Experimental results

Measurements on MnO (manganosite, Fm-3m, Z = 4) yield a conventional cell volume of 87.82 Å³.